Q: What does r2SCAN give for LaNiH4 (Cmcm)?
A: The ρ is 5.87 g/cm³, the cohesive energy (E_coh) is 3.54 eV per atom and the Fermi-level density of states is 0.17 per eV per atom.

Task: estimate the r²SCAN+U result for Li6 Mn5 O12 (P-31m, No. 162).
Answer: ρ 3.86 g/cm³ and signed distance to the hull of all other phases (positive above) 97 meV/atom

Q: What does r²SCAN+rVV10 give for stannite Ag2CdGeSe4 (I-42m, No. 121)?
A: The ρ is 5.72 g/cm³, the signed distance to the hull of all other phases (positive above) is 21 meV/atom and the cohesive energy (E_coh) is 3.15 eV per atom.

Task: estimate the r2SCAN result for Cs2HgPdF6 (Fm-3m).
Answer: ρ 6.34 g/cm³, signed distance to the hull of all other phases (positive above) 10 meV/atom and cohesive energy (E_coh) 3.28 eV per atom

Experimentally, AgAlSe2 (I-42d) has a density of 5.07 g/cm³ (chalcopyrite, X-ray).
Q: What does r²SCAN+rVV10 give for chalcopyrite AgAlSe2 (I-42d)?
A: The ρ is 5.01 g/cm³, the signed distance to the hull of all other phases (positive above) is -39 meV/atom and the cohesive energy (E_coh) is 3.79 eV per atom.

Q: What does PBE give for AgAuF8 (C2)?
A: The ρ is 4.63 g/cm³, the signed distance to the hull of all other phases (positive above) is 24 meV/atom and the cohesive energy (E_coh) is 2.37 eV per atom.

Q: What does PBEsol give for fluorite-type AuGa2 (ε_[001] = -1.2%, uniaxial)?
A: The ρ is 9.927 g/cm³, the avg. NN distance rNN is 2.634 angstrom, the d_min(Ga–first shell) is 2.634 angstrom, the longest Ga bond length in the first coordination shell is 2.634 angstrom and the avg. transverse strain εT is 0.544 %.

Task: estimate the r2SCAN result for Be3 Li2 Si1 (P312, No. 149).
Answer: ρ 1.45 g/cm³, signed distance to the hull of all other phases (positive above) 124 meV/atom, cohesive energy (E_coh) 3.23 eV per atom and Fermi-level density of states 0.16 per eV per atom

Task: estimate the vdW-DF3-opt2 result for Bi1 Br1 Mg1 O2 (P21/m, No. 11).
Answer: ρ 5.89 g/cm³ and signed distance to the hull of all other phases (positive above) 103 meV/atom

Task: estimate the r2SCAN result for Zr3TiAs2 (Pmn21).
Answer: ρ 6.91 g/cm³, cohesive energy (E_coh) 5.64 eV per atom and Fermi-level density of states 0.524 per eV per atom

Experiment gives Si2ON2 (sinoite, Cmc21) a density of 2.84 g/cm³.
Task: estimate the r2SCAN result for disilicon dinitride oxide (C2/c, No. 15).
Answer: ρ 4.15 g/cm³, signed distance to the hull of all other phases (positive above) 379 meV/atom and cohesive energy (E_coh) 5.80 eV per atom

Q: What does r2SCAN give for As2 Ba2 Mn2 O1 (P-4m2, No. 115)?
A: The ρ is 5.44 g/cm³, the signed distance to the hull of all other phases (positive above) is 51 meV/atom and the cohesive energy (E_coh) is 4.20 eV per atom.

Q: What does r²SCAN+rVV10 give for Ba2 Cl1 Cu1 O2 (R-3m, No. 166)?
A: The ρ is 4.56 g/cm³, the signed distance to the hull of all other phases (positive above) is -11 meV/atom and the cohesive energy (E_coh) is 4.98 eV per atom.

Task: estimate the r2SCAN result for Ga1 Hg6 In4 (P4/mmm, No. 123).
Answer: ρ 10.35 g/cm³, signed distance to the hull of all other phases (positive above) 60 meV/atom, cohesive energy (E_coh) 1.34 eV per atom and Fermi-level density of states 0.40 per eV per atom

Task: estimate the r2SCAN result for Sr3LaCrTc3O12 (P1).
Answer: ρ 6.38 g/cm³, signed distance to the hull of all other phases (positive above) 9 meV/atom and cohesive energy (E_coh) 5.89 eV per atom

Q: What does r²SCAN+rVV10 give for K4CdZnS4 (I-4)?
A: The ρ is 2.98 g/cm³, the signed distance to the hull of all other phases (positive above) is 58 meV/atom and the cohesive energy (E_coh) is 3.07 eV per atom.